First-principles data

* RaGdAgTe$_3$ (radium gadolinium silver telluride) [No. 63]: r2SCAN+rVV10 total magnetic moment per atom 0.00 Bohr magnetons per atom
* ZnB2S4 [I-4], temperature: 300, mass of: Zn, mass: 9.0: Boltzmann equation in r2SCAN, with Zn's mass set to 9 wave-like tunneling fraction of the lattice thermal conductivity at 300 K from the Boltzmann transport equation in r2SCAN with the mass of one element altered 0.28 %, relative weight of four-phonon processes in the scattering of heat-conducting phonons at 300 K after changing the mass of one atomic species (r2SCAN Boltzmann transport) 2.7 %, Λ$_{50}$ at 300 K (phonon BTE, r2SCAN, mass of one element changed) 131.8 nm, κ$_{ph}$,a (300 K, r2SCAN BTE, modified mass for one atomic species) 33.85 W/(m·K), phonon thermal conductivity along the b axis at T = 300 K from r²SCAN Boltzmann transport calculations with the mass of one atomic species modified 33.85 W/(m·K), κ$_L$ along c at 300 K (r2SCAN BTE, mass of one atomic species changed) 43.43 W/(m·K)
* Cs$_2$Hg$_3$Se$_4$ (cesium mercury selenide) [No. 72]: r2SCAN+rVV10 highest lattice vibrational frequency 245 cm⁻¹, maximum longitudinal phonon frequency at the Gamma point 245 cm⁻¹, first moment of the normalized phonon density of states 88 cm⁻¹, Debye temperature from the first moment of the phonon density of states 169 K, largest frequency gap in the phonon band structure 37 cm⁻¹, vibrational zero-point energy 16.4 meV/atom
* ordered Ba$_{2.5}$Ca$_{1.5}$Cd [No. 1]: HISS electronic density of states near the Fermi level (within about 0.4 eV) 1.020 states/eV per atom, enthalpy of mixing ΔH$_{mix}$ from the I4/m end members Ca$_4$Cd and Ba$_4$Cd 25.42 meV/atom
* Rh-Ni-Ga compound Rh$_2$NiGa$_3$ [No. 123]: hybrid DFT (HSE06) (remark: doubtful: it includes the strain energy of another functional's geometry) ΔE$_f$ -0.74 eV atom⁻¹
* MoSeTe [No. 186], nanosheet, 1L: DFT (LDA) (remark: doubtful) VBM depth below vacuum 5.04 eV
* C$_{15}$H$_9$ClO$_2$ [No. 2]: r2SCAN+rVV10 effective mass of electrons at an angle of 4° to the normal of the ab plane 3.0 m_e, electron effective mass along [110] 4.5 m_e, effective mass m$_n$* for electrons 5° away from [1−10] 20 m_e
* Cs$_3$LaBr$_6$ (cesium lanthanum bromide) [No. 15]: r2SCAN+rVV10 dE_g/dP -39.6 meV/GPa, theoretical change in band gap per unit volumetric strain 0.58 eV, theoretical a$_V$ (lowest direct gap) 0.54 eV, bulk modulus of elasticity 14.7 GPa